Computed values

With HSE06+SOC, we obtain for n-type conduction in ordered Al2CSe0.5S0.5 in I-4 a thermoelectric power at 900 K and a carrier density of 1e+18 cm⁻³ of -516 μV/K, a thermoelectric power at 900 K and a carrier density of 1e+19 cm⁻³ of -322 μV/K and a thermoelectric power at 900 K and a carrier density of 1e+20 cm⁻³ of -157 μV/K.

Calculations on the complex formed by Al incorporated on the Zn sublattice and Cl incorporated on the Te sublattice (AlZn–ClTe) in zinc telluride (ZnTe) in F-43m with HSE06 (remark: Al_Zn–Cl_Te can rearrange into a lower defect) yield a pair binding energy for (Al_{Zn}-Cl_{Te})^{+2} from Al_{Zn}^{+1} + Cl_{Te}^{+1} (isolated defects minus complex) of -0.23 eV.

With r2SCAN, we obtain for Ge8RhSc4 in Pmm2 a g(E_F) of 0.37 per eV per atom.

Calculations on ScHf4N5 in I4/m with r2SCAN yield a Hf quadrupolar coupling magnitude of 94.1 MHz and a highest-frequency Hf NQR line of 19.9 MHz.

Calculations on a missing Ga atom (VGa) in ordered Ga0.5Al0.5P in R3m with HSE06 (remark: further charges may be stable) yield a (+3/+2) charge transition level above the VBM of 0.18 eV, a (+3/+2) charge transition level below the CBM of 2.08 eV, a (+2/+1) charge transition level above the VBM of 0.33 eV, a (+2/+1) charge transition level below the CBM of 1.93 eV, a (+1/-2) charge transition level above the VBM of 1.22 eV and a (+1/-2) charge transition level below the CBM of 1.04 eV.

Calculations on CuGeNb in Pnma with r2SCAN yield a g(E_F) of 0.095 per eV per atom.

Calculations on Pmmn Ag3Sn(001) on P21/c Co2Al9(001) with r2SCAN+rVV10 yield an ideal work of separation (W_sep) of 1.93 J/m2, a d_min (film–substrate) of 2.51 Å and a contact potential of -0.00593 eV.

Calculations on Cl3H4NPb in R3 with HSE06 yield a computed electronic band gap of 3.51 eV.

With r2SCAN, we obtain for Ag5S6Sb in C2/m an imaginary part of the interband dielectric function at 3 eV of 4.5 and an imaginary part of the interband dielectric function at 5 eV of 11.

With r2SCAN, we obtain for the Mössbauer signal from 119Sn nuclei in RuSSn in P21/c an isomer shift (IS) at the Sn site relative to CaSnO3 or SnO2 of 2.28 mm/s, a quadrupole splitting ΔE_Q of Sn of -2.48 mm/s, a main component V_zz of the EFG tensor at Sn of 29.6 ×10²¹ V/m² and an EFG asymmetry parameter η at the Sn site of 0.25.

Calculations on Co5Pt2 in C2/m with r2SCAN yield a Co 3d partial density of states at the Fermi level per eV per Co atom of 0.85 and a Pt 5d partial density of states at the Fermi level per eV per Pt atom of 0.31.

With r2SCAN+rVV10 with HSE06 band edges, we obtain for a film of Ruddlesden-Popper Ba2ZrS4(001) on tetragonal CdZnTe2(100) [zincblende (110)] a valence band discontinuity ΔE_v (positive if higher in Ba2ZrS4) of -1.05 eV and a conduction band discontinuity ΔE_c (positive if higher in Ba2ZrS4) of -1.22 eV.